Calculated properties

| Formula | Space group | System | Method | Result |
|---|---|---|---|---|
| CoTiP | No. 62 | - | r²SCAN | magnetic moment per atom 0.00 μB per atom |
| PdBF5 | No. 85 | at 300 K | r²SCAN | median group speed of heat-conducting phonon modes 2.7 km/s |